DFT results

CdSn3Te4 (space group P4/mmm)
functional: r2SCAN
volume of the conventional unit cell: 249.3 Å³
number of formula units Z: 1

MnCo2Sn (space group Fm-3m)
functional: PET-OMat-S (machine-learned potential)
volume of the conventional unit cell (16 atoms): 214.7 Å³